Calculated properties

r²SCAN run on a-Fe0.51Co0.34Ta0.15 (remark: a learned potential made the glass; some cells are partly ordered) finished: harmonic heat capacity (500 K) = 0.319 J/(g K), harmonic heat capacity (600 K) = 0.322 J/(g K)
r²SCAN+rVV10 run on C17H12Br2N4O2S (P-1) finished: nearest neighbours (H–O) = 1.03 Å, nearest neighbours (C–H) = 1.08 Å, nearest neighbours (C–O) = 1.22 Å, nearest neighbours (C–N) = 1.31 Å, nearest neighbours (N–N) = 1.36 Å, nearest neighbours (C–C) = 1.38 Å
HSE run on NbRuMo4 (Cmmm) finished: density of states within about 0.2 eV of the Fermi level = 0.625 states/eV per atom
r²SCAN run on Mn4ZnGeN2 (P-6m2) finished: volume = 12 Å³ per atom